Calculated properties

Crystal & Space group & Functional & Remark & Result \\
\hline
Ge$_{2}$Si & I4$_{1}$/amd & Tersoff (force field) & - & cell volume 260.5 Å³; number of formula units Z 4; volume per atom 21.71 Å³ \\
Zn$_{2}$Th & P6/mmm & MACE-MPA-0 (machine-learned potential) & - & unit cell volume (Z = 1) 63.97 Å³ \\
MnI2 & P-3m1 & revTPSS & it relaxed far from the starting structure & unit cell volume 127.1 Å³; number of formula units Z 1 \\
BaLu2O4 & Cmcm & HSE & - & unit cell volume (Z = 4) 422.2 Å³; volume per atom 15.08 Å³ \\
perovskite SrIrO3 & Pnma & r²SCAN & - & unit cell volume 246.0 Å³; number of atoms in the cell 20 \\
tetragonal cadmium diphosphide & - & GGA-PBEsol & - & volume of the unit cell (24 atoms) 547.2 Å³; volume per atom 22.80 Å³ \\
NaYIr5Ag5 & Cmm2 & GGA-PBEsol & - & unit cell volume 439.2 Å³; number of formula units Z 2 \\
yttrium nickel borocarbide (YNi$_{2}$B$_{2}$C) & I4/mmm & PET-OMat-S (machine-learned potential) & - & unit cell volume 130.3 Å³; number of atoms in the cell 12 \\
Mg$_{2}$BaN$_{2}$O$_{8}$ & P$\bar{3}$ & DFT-LDA & - & cell volume (Z = 1) 168.1 Å³; volume per atom 12.93 Å³ \\
HgZnSeTe & Pmm2 & GGA-PBE & - & volume of the conventional unit cell 119.9 Å³; number of formula units Z 1 \\
LiH3S2 & C2/m & PBEsol+D3 & - & unit cell volume 366.8 Å³; number of formula units Z 4; volume per atom 15.28 Å³ \\
perovskite ytterbium ferrite & - & B3LYP & - & cell volume 226.2 Å³; number of atoms in the cell 20 \\